| formula | symmetry | case | functional | remark | result |
|---|---|---|---|---|---|
| RbNdO2 (0001) [R-3m] with a Mg2Si (110) [Fm-3m] overlayer, coincidence cell 2 | - | - | r²SCAN+rVV10 with HSE06 band edges | 4f levels left out | hole barrier from Mg2Si into RbNdO2 -0.0640 eV; electron barrier from RbNdO2 into Mg2Si -4.32 eV |
| KLiZnTe2 | C2/m | (100) face, 12.0 Å film | SevenNet-l3i5+D3(BJ) (machine-learned potential) | - | surface energy γ 0.42 J/m2 |
| BiMo2O7(O3) | P2_1/m | - | r²SCAN+rVV10 | - | magnetic moment 0.08 μ_B/atom |
| CaLaAsS | R3m | - | r²SCAN+rVV10 | - | in-plane (ab) electron effective mass 0.36 mₑ; electron m* (∥ c) 0.34 mₑ |
| Co3NiSb12 | R-3 | - | DFT (r2SCAN) | - | magnetization 0.023 T; degree of spin polarisation at the Fermi energy 24 % |
| ordered Ba0.5Sr0.5PtGe3 | Amm2 | -1.5% uniaxial strain along [001] | rev-vdW-DF2 | - | density of states within about 0.2 eV of the Fermi energy 0.328 states/eV per atom; E_strain 1.339 meV/atom; uniaxial stress (tension positive) -1.367 GPa |
| ScAs on BeTe(001) | - | - | r²SCAN with HSE06 band edges | this method failed a lab check: a barrier's change between two contacts on one III–V crystal; this method failed a lab check: a barrier's change between two nitrides or other such compounds on Si or Ge | electron barrier height 1.69 eV; hole barrier height 0.72 eV |
| Ba2Pd3Zn | Pmm2 | - | DFT (r2SCAN) | metallic, and in good metals electrons carry most of the heat | Pugh's ratio B/G 2.77; speed of sound (longitudinal) 3.36 km s⁻¹; sound velocity v_T (shear mode) 1.66 km s⁻¹; Debye-averaged speed of sound 1.86 km s⁻¹; T_D 187 K; κ_ph,min 0.42 W/m·K |
| BN | F-43m | Be on B's site next to interstitial H | PBE0 | - | binding energy of the complex (Be_B⁻ + H_i⁺ → (Be_B–H_i)⁰, positive means attraction) 1.80 eV; binding energy of the complex (Be_B⁻ + H_i⁻ → (Be_B–H_i)²⁻, positive means attraction) -0.30 eV |
| Lu2Ge2O7 | C2/m | - | hybrid DFT (HSE06) | - | computed VBM–CBM gap 5.75 eV |
| NiNb2O6 | P4_2/mnm | - | DFT (r2SCAN) | - | magnetic moment 0.00 μ_B/atom |
| BaLa4Mn5O15 | C2/m | - | r²SCAN+U | - | volume per atom 11.9 Å3/atom |
| CrHfN | P4/nmm | - | DFT (r2SCAN) | - | EFG tensor eigenvalue V_zz for Cr -1.36 ×10²¹ V/m²; EFG asymmetry parameter η at the Cr site 0.00; magnitude of the Cr quadrupole coupling constant 4.92 MHz; highest Cr NQR frequency 2.46 MHz; EFG tensor eigenvalue V_zz for Hf 11.4 ×10²¹ V/m²; EFG asymmetry parameter η at the Hf site 0.00 |
| VMoGaC | P-6m2 | - | DFT (r2SCAN) | - | ħω_p 3.96 eV; root-mean-square Fermi velocity 4.13 ×10⁵ m/s; ρ_0λ product 13.8 ×10⁻¹⁶ Ω m²; minimum plasma frequency 1.51 eV; ω_p,max 4.73 eV; product of bulk resistivity and mean free path (ρ_0λ) along the optimal axis 9.80 ×10⁻¹⁶ Ω m² |
| SrAg3In9 | C2/m | - | DFT (r2SCAN) | - | G 7.3 GPa; elastic modulus 20.9 GPa; transverse contraction ratio 0.43; mass density 7.60 g cm⁻³; bulk modulus −V(∂P/∂V) 49.9 GPa; A_U 3.2 |
| Sc2AsSe | R-3m | - | DFT (r2SCAN) | - | computed VBM–CBM gap 0.00 eV |
| MnGeCl4 | C2/m | sheet, 1 layer | rVV10 | - | magnetic moment 0.83 μ_B/atom |
| Sr16V12O39 | P1 | - | DFT (r2SCAN) | - | formation enthalpy -3.03 eV atom⁻¹ |
| Sr2Pd2Cu | Immm | - | DFT (r2SCAN) | - | Pd–Cu nearest-neighbor distance 2.62 Å; Sr–Pd nearest-neighbor distance 3.12 Å |
| AlSc3O6 | R3 | - | DFT-PBEsol | doubtful | directionally averaged hole effective mass (harmonic mean) 1.356 mₑ |
| GaSiO3 | P-31m | +0.75% shear strain between [0001] and [11-20] | DFT (r2SCAN) | - | lowest zone-center optical phonon frequency (negative if imaginary) 189.8 1/cm; mean high-frequency relative permittivity 3.303; orientationally averaged refractive index in the long-wavelength limit 1.817 |
| La3NTe3 | C2/m | - | r²SCAN+rVV10 | - | EFG tensor eigenvalue V_zz for N 1.23 ×10²¹ V/m²; EFG asymmetry parameter η at the N site 0.48; magnitude of the N quadrupole coupling constant 0.609 MHz; highest N NQR frequency 0.530 MHz |
| Bi3SbS6 | P2_1 | - | r²SCAN+rVV10 | - | volume per atom 25.6 Å3/atom |
| ZnGa2SiAs4 | P-42m | (100) face | r²SCAN+rVV10 | - | surface energy γ 1.04 J/m2 |